Pt2Ni in Cmcm by DFT (r2SCAN) => magnetic moment 1.52 μB per formula unit